MACE-MPA-0 (machine-learned potential) run on mercury magnesium sulfide HgMg2S3 (P6_3mc) finished: unit cell volume = 294.5 Å³, number of formula units Z = 2
r²SCAN+rVV10 run on C13H10Cl2N2PdS (P-1) finished: unit cell volume (58 atoms) = 651.3 Å³
GGA-PBEsol run on Zr3CuPtNiAl3 (P-6) finished: unit cell volume = 147.6 Å³, number of formula units Z = 1
r²SCAN run on potassium lithium cadmium oxide KLiCdO2 (C2/m) finished: unit cell volume = 305.0 Å³, number of formula units Z = 4
r²SCAN run on copper gallium molybdenum oxide Cu8Ga7MoO16 (P1) finished: unit cell volume (Z = 1) = 376.3 Å³
SOGGA run on intermetallic Zr2AgZn (P4/mmm) finished: unit cell volume = 73.28 Å³, number of atoms in the cell = 4
r²SCAN run on scandium vanadate (C2/m) finished: unit cell volume = 304.3 Å³, number of atoms in the cell = 24
LDA run on Na2PbSe2O8 (R-3m) finished: unit cell volume (hexagonal axes) = 508.7 Å³, number of atoms in the cell = 39
Stillinger-Weber (force field) run on 8H-zinc sulphide finished: unit cell volume = 315.9 Å³, number of formula units Z = 8, volume per atom = 19.75 Å³
r²SCAN run on cobalt nickel boride Co13Ni10B6 (Fm-3m) finished: unit cell volume = 1116 Å³, number of formula units Z = 4
r²SCAN+D3(BJ) run on SiI3At (Pmn2_1) finished: unit cell volume = 444.6 Å³, number of formula units Z = 2
r²SCAN+D3(BJ) run on zincite (zinc(II) oxide) finished: unit cell volume (Z = 2) = 46.62 Å³